DFT results

At the r2SCAN+SOC level, electrons in Ba2InO3Br (P4/nmm) shows a Seebeck coefficient at 900 K and a carrier concentration of 1e+18 cm⁻³ of -528 μV/K, a Seebeck coefficient at 900 K and a carrier concentration of 1e+19 cm⁻³ of -333 μV/K and a Seebeck coefficient at 900 K and a carrier concentration of 1e+20 cm⁻³ of -159 μV/K.
According to HSE06+SOC, electrons in Ba₂ZrTiS₆ (R-3m, no. 166) has a Seebeck coefficient at 900 K and a carrier concentration of 1e+18 cm⁻³ of -298 μV/K, a Seebeck coefficient at 900 K and a carrier concentration of 1e+19 cm⁻³ of -311 μV/K, a Seebeck coefficient at 900 K and a carrier concentration of 1e+20 cm⁻³ of -158 μV/K and a Seebeck coefficient at 900 K and a carrier concentration of 1e+21 cm⁻³ of -84 μV/K.
According to HSE06+SOC, electrons in IrSbS (Pca2₁, no. 29) has a Seebeck coefficient at 900 K and a carrier concentration of 1e+18 cm⁻³ of -600 μV/K, a Seebeck coefficient at 900 K and a carrier concentration of 1e+19 cm⁻³ of -403 μV/K, a Seebeck coefficient at 900 K and a carrier concentration of 1e+20 cm⁻³ of -219 μV/K and a Seebeck coefficient at 900 K and a carrier concentration of 1e+21 cm⁻³ of -116 μV/K.
At the HSE06+SOC level, electrons in YbMgGa₄ (P-6m2, no. 187) shows a Seebeck coefficient at 900 K and a carrier concentration of 1e+18 cm⁻³ of -22 μV/K, a Seebeck coefficient at 900 K and a carrier concentration of 1e+19 cm⁻³ of -22 μV/K, a Seebeck coefficient at 900 K and a carrier concentration of 1e+20 cm⁻³ of -22 μV/K and a Seebeck coefficient at 900 K and a carrier concentration of 1e+21 cm⁻³ of -22 μV/K.
According to HSE06+SOC, holes in Sr₂Sc₂(B₂O₅)(BO₃)₂ (P-1, no. 2) has a Seebeck coefficient at 900 K and a carrier concentration of 1e+18 cm⁻³ of 790 μV/K, a Seebeck coefficient at 900 K and a carrier concentration of 1e+19 cm⁻³ of 591 μV/K, a Seebeck coefficient at 900 K and a carrier concentration of 1e+20 cm⁻³ of 393 μV/K and a Seebeck coefficient at 900 K and a carrier concentration of 1e+21 cm⁻³ of 196 μV/K.
At the HSE06+SOC level, holes in Cu2ZnSnS4 (P-42c) shows a Seebeck coefficient at 900 K and a carrier concentration of 1e+18 cm⁻³ of 727 μV/K, a Seebeck coefficient at 900 K and a carrier concentration of 1e+19 cm⁻³ of 530 μV/K, a Seebeck coefficient at 900 K and a carrier concentration of 1e+20 cm⁻³ of 334 μV/K and a Seebeck coefficient at 900 K and a carrier concentration of 1e+21 cm⁻³ of 150 μV/K.
According to HSE06+SOC, electrons in MgZnPtO₄ (Imma, no. 74) has a Seebeck coefficient at 900 K and a carrier concentration of 1e+18 cm⁻³ of -631 μV/K, a Seebeck coefficient at 900 K and a carrier concentration of 1e+19 cm⁻³ of -435 μV/K, a Seebeck coefficient at 900 K and a carrier concentration of 1e+20 cm⁻³ of -261 μV/K and a Seebeck coefficient at 900 K and a carrier concentration of 1e+21 cm⁻³ of -137 μV/K.
According to HSE06+SOC, electrons in ZrPdSi (Pnma, no. 62) has a Seebeck coefficient at 900 K and a carrier concentration of 1e+18 cm⁻³ of -12 μV/K, a Seebeck coefficient at 900 K and a carrier concentration of 1e+19 cm⁻³ of -13 μV/K, a Seebeck coefficient at 900 K and a carrier concentration of 1e+20 cm⁻³ of -24 μV/K and a Seebeck coefficient at 900 K and a carrier concentration of 1e+21 cm⁻³ of -68 μV/K.
According to HSE06+SOC, electrons in SrCaMgF₆ (P-31c, no. 163) has a Seebeck coefficient at 900 K and a carrier concentration of 1e+18 cm⁻³ of -562 μV/K, a Seebeck coefficient at 900 K and a carrier concentration of 1e+19 cm⁻³ of -365 μV/K and a Seebeck coefficient at 900 K and a carrier concentration of 1e+20 cm⁻³ of -181 μV/K.
According to HSE06+SOC, electrons in In₂GeTe (I-42d, no. 122) has a Seebeck coefficient at 900 K and a carrier concentration of 1e+18 cm⁻³ of -189 μV/K and a Seebeck coefficient at 900 K and a carrier concentration of 1e+19 cm⁻³ of -104 μV/K.
According to HSE06+SOC, electrons in Na₂S₄O₆·2H₂O (C2, no. 5) has a Seebeck coefficient at 900 K and a carrier concentration of 1e+18 cm⁻³ of -732 μV/K, a Seebeck coefficient at 900 K and a carrier concentration of 1e+19 cm⁻³ of -533 μV/K, a Seebeck coefficient at 900 K and a carrier concentration of 1e+20 cm⁻³ of -333 μV/K and a Seebeck coefficient at 900 K and a carrier concentration of 1e+21 cm⁻³ of -122 μV/K.
According to HSE06+SOC, electrons in Sc2WO6 (P321) has a Seebeck coefficient at 900 K and a carrier concentration of 1e+18 cm⁻³ of -718 μV/K, a Seebeck coefficient at 900 K and a carrier concentration of 1e+19 cm⁻³ of -520 μV/K, a Seebeck coefficient at 900 K and a carrier concentration of 1e+20 cm⁻³ of -323 μV/K and a Seebeck coefficient at 900 K and a carrier concentration of 1e+21 cm⁻³ of -139 μV/K.
At the r2SCAN+SOC level, holes in SrBiO2Cl (Cmcm) shows a Seebeck coefficient at 900 K and a carrier concentration of 1e+18 cm⁻³ of 770 μV/K, a Seebeck coefficient at 900 K and a carrier concentration of 1e+19 cm⁻³ of 572 μV/K, a Seebeck coefficient at 900 K and a carrier concentration of 1e+20 cm⁻³ of 374 μV/K and a Seebeck coefficient at 900 K and a carrier concentration of 1e+21 cm⁻³ of 174 μV/K.
At the r2SCAN+SOC level, electrons in La₂ZnPdO₆ (P2₁/c, no. 14) shows a Seebeck coefficient at 900 K and a carrier concentration of 1e+18 cm⁻³ of -762 μV/K, a Seebeck coefficient at 900 K and a carrier concentration of 1e+19 cm⁻³ of -564 μV/K, a Seebeck coefficient at 900 K and a carrier concentration of 1e+20 cm⁻³ of -366 μV/K and a Seebeck coefficient at 900 K and a carrier concentration of 1e+21 cm⁻³ of -174 μV/K.
According to HSE06+SOC, electrons in beta-MgCl₂ has a Seebeck coefficient at 900 K and a carrier concentration of 1e+18 cm⁻³ of -510 μV/K, a Seebeck coefficient at 900 K and a carrier concentration of 1e+19 cm⁻³ of -314 μV/K and a Seebeck coefficient at 900 K and a carrier concentration of 1e+20 cm⁻³ of -137 μV/K.
According to r2SCAN+SOC, holes in orthorhombic Ba₂SiO₄ has a Seebeck coefficient at 900 K and a carrier concentration of 1e+18 cm⁻³ of 838 μV/K, a Seebeck coefficient at 900 K and a carrier concentration of 1e+19 cm⁻³ of 640 μV/K, a Seebeck coefficient at 900 K and a carrier concentration of 1e+20 cm⁻³ of 442 μV/K and a Seebeck coefficient at 900 K and a carrier concentration of 1e+21 cm⁻³ of 242 μV/K.